Simulation summary

Q: What does r²SCAN+rVV10 give for amorphous Zr-Nb-Ge-Te-O (cation ratio Zr:Nb:Ge:Te = 69:21:5:5) (remark: a learned potential made the glass)?
A: The harmonic heat capacity at 500 K is 0.546 J/(g K) and the harmonic heat capacity at 600 K is 0.564 J/(g K).

Q: What does r²SCAN+rVV10 give for amorphous Zr81Y19 oxide (remark: a learned potential made the glass)?
A: The harmonic heat capacity at 500 K is 0.537 J/(g K) and the harmonic heat capacity at 600 K is 0.554 J/(g K).